{"formula": "Zr4InGe7", "sg": "I-4m2", "xc": "r²SCAN", "unit cell volume (Z = 2) [Å³]": 448.6, "volume per atom [Å³]": 18.69}
{"formula": "Y₄OsBrCl₃", "sg": "P-1", "xc": "HSEsol", "unit cell volume (Z = 2) [Å³]": 470.2, "volume per atom [Å³]": 26.12}